Calculated properties

inverse weberite MnFeF₅·2H₂O by r2SCAN+U -> elastic stiffness constant C44 31.5 GPa, elastic stiffness constant C55 27.5 GPa, elastic stiffness constant C66 34.6 GPa
MgMn₂Pd₉ (P4/mmm) by DFT-r2SCAN -> Mn 3d orbital occupancy per atom 5.4, centroid of the occupied Mn 3d PDOS (EF = 0) -2.93 eV, Pd 4d orbital occupancy per atom 9.4, centroid of the occupied Pd 4d PDOS (EF = 0) -2.65 eV
C₁₇H₁₅NO₄ (P1) by r2SCAN+D4 -> calculated electronic band gap 2.7 eV
Sc₂Ir₅InB₂ (P4/mbm) by DFT-r2SCAN -> worst-axis resistivity scaling figure of merit ρ0 × λ 103 ×10⁻¹⁶ Ω m²
ZnMo₂O₇ (P2₁), oxygen vacancy (V_O), crystallographic site 2a located at 0.25, 0.79, 0.41 by DD-RSH-CAM (remark: From another starting structure this defect rearranged the whole cell, so a lower form exists, its energies are upper limits, and its levels may be wrong) -> (2+/1+) thermodynamic transition level above the valence band edge 3.96 eV, (2+/1+) thermodynamic transition level below the conduction band edge 3.10 eV, (1+/0) thermodynamic transition level above the valence band edge 5.48 eV, (1+/0) thermodynamic transition level below the conduction band edge 1.59 eV
C13H18N4O2S (P-1) by r2SCAN + spin-orbit coupling -> r2SCAN gap with SOC 3.54 eV
Ba₂MnInS₅ (Cmc2₁) by r2SCAN+rVV10 -> mean combined spin moment of each Mn atom and the polarization it induces 4 μB
alpha-nickel pyrophosphate, calculated at 600 K by r2SCAN+U -> 50% thermal conductivity accumulation frequency 64 cm^-1, 90% thermal conductivity accumulation frequency 186 cm^-1
P42/mnm MgF2(101) on I-4 InPS4(100) by r2SCAN+rVV10 -> work per unit area to separate the interface into two free surfaces 0.183 J m-2, d_min (film–substrate) 2.74 Å, interfacial dipole energy 0.322 eV
TiTaAlC (P63mc) by DFT-r2SCAN -> orbital-resolved DOS at EF for Ti 3d (eV⁻¹ per Ti atom) 0.62, orbital-resolved DOS at EF for Ta 5d (eV⁻¹ per Ta atom) 0.41, orbital-resolved DOS at EF for Al 3p (eV⁻¹ per Al atom) 0.13, orbital-resolved DOS at EF for C 2p (eV⁻¹ per C atom) 0.039
LaSb3Te6 (P21/m), F on Te's site, site 2e at 0.6 0.25 0.92 by DFT-HSE06 (remark: further charges may be stable) -> (1+/1-) thermodynamic transition level above the valence band edge 0.47 eV, (1+/1-) thermodynamic transition level below the conduction band edge 0.37 eV
TiCu6Zn (C2/m) by DFT-r2SCAN -> elastic stiffness constant C11 239 GPa, elastic stiffness constant C12 134 GPa, elastic stiffness constant C13 87.1 GPa, elastic stiffness constant C22 188 GPa, elastic stiffness constant C23 138 GPa, elastic stiffness constant C33 231 GPa
Ag₆In (C2/m) by DFT-r2SCAN -> formation energy per atom 0.0 eV atom⁻¹
K2ThF6 (P-62m) by DFT-r2SCAN (remark: signs depend on the cell's orientation) -> lattice-mediated part of the Pockels coefficient r11 0.66 pm/V
TlMnAcBr6 (P-31c) by r2SCAN+U+rVV10 -> formation energy per atom -1.6 eV atom⁻¹
La₃Y₁₃O₂₄ (C2) by DFT-r2SCAN (remark: signs depend on the cell's orientation) -> electro-optical coefficient r32 -0.51 pm/V, electro-optical coefficient r61 0.43 pm/V, electro-optical coefficient r12 0.41 pm/V, electro-optical coefficient r43 -0.27 pm/V, electro-optical coefficient r22 -0.16 pm/V, electro-optical coefficient r41 0.01 pm/V
IrZn₄ (C2/c) by DFT-r2SCAN -> free-carrier plasma energy without interband screening 3.87 eV, minimum unscreened plasma energy over polarizations 3.43 eV, lowest bulk plasmon energy 15.83 eV, solar absorptance αs (opaque) 44 %, T_lum (film thickness 10 nm) 24 %, hyperbolic window width 0.00 eV
CsAgS₃ (C2/c), ε_biax = -1% in the (001) plane by DFT-PBEsol -> me* 0.40 m_0
CuGaCr4Se8 (F-43m) by DFT-r2SCAN -> Cu 3d orbital occupancy per atom 9.7, centroid of the occupied Cu 3d PDOS (EF = 0) -1.76 eV, Ga 4s orbital occupancy per atom 1.1, centroid of the occupied Ga 4s PDOS (EF = 0) -7.91 eV, Ga 4p orbital occupancy per atom 1.7, Cr 3d orbital occupancy per atom 4.7
LaNiAl₃ (I4mm) by DFT-r2SCAN -> principal EFG component Vzz at the La site 7.59 ×10²¹ V/m², asymmetry parameter of the electric field gradient at La 0.00, size of the La NMR quadrupolar coupling CQ 37.8 MHz, maximum lanthanum nuclear quadrupole resonance (NQR) frequency 8.10 MHz, principal EFG component Vzz at the Ni site 1.44 ×10²¹ V/m², asymmetry parameter of the electric field gradient at Ni 0.00
pyrite-type platinum pernitride, ε_biax = -1.6% in the (001) plane by DFT-r2SCAN -> calculated electronic band gap 1.8 eV
B2 WMo (Pm-3m) by AM05 -> volume per atom 15 Å³/atom
Ba6Os2ON6 (R-3) by DFT-r2SCAN -> distance between the nearest osmium and nitrogen atoms 1.82 Å, distance between the nearest barium and oxygen atoms 2.71 Å
ordered Zr₀.₅Ti₀.₅PtSn (Pm) by r2SCAN shifted to the HSE06 gap -> refractive index extrapolated to infinite wavelength 4.05, optical dielectric constant 16.4, 589 nm refractive index 6.21, birefringence in the long-wavelength limit 0.010, Δn at 589 nm 0.131, lowest photon energy with direct absorption coefficient α_dir ≥ 1 μm⁻¹ 1.78 eV
Ba2AuGeSi2 (Fmmm) by DFT-r2SCAN -> CIE 1976 lightness 71, CIELAB a* -1, CIE b* 3, CIELAB chroma C* 3
FrTl₂NbS₄ (I4̄2m), +1.6% strain along the [110] axis, no transverse cell relaxation by DFT-r2SCAN -> average distance from each atom to its closest neighbor 2.668 Å, shortest Tl–X distance (X in the first shell) 3.154 Å, maximum distance from Tl to its first-shell neighbors 3.172 Å
NiV₂F₁₂ (P1̄) by r2SCAN+U+rVV10 shifted to the HSE06 gap -> refractive index (589 nm, 34° from c) 1.87, real part of the refractive index at 589 nm with the electric field 28° off the a axis 1.90, refractive index n at 34° from [010] (λ = 589 nm) 1.92
Pm-3m TmAu(110) on Im-3m W(110) by r2SCAN+rVV10 -> work per unit area to separate the interface into two free surfaces 3.43 J m-2, d_min (film–substrate) 2.85 Å, V_CPD -1.51 eV
Zr2CuAl5 (Pbam) by MS-PBEl -> D(E) averaged from about 0.4 eV below to about 0.4 eV above EF 0.263 states/eV per atom
Zr4Fe3Al16 (P4/mmm) by DFT-r2SCAN -> volume per atom 16 Å³/atom
Zr2Pd4In3 (P-3m1) by DFT-r2SCAN -> compression modulus 130 GPa
Sc₃Am(BO₃)₄ (C2) by DFT-r2SCAN -> saturation magnetisation μ_0M_s 0.32 T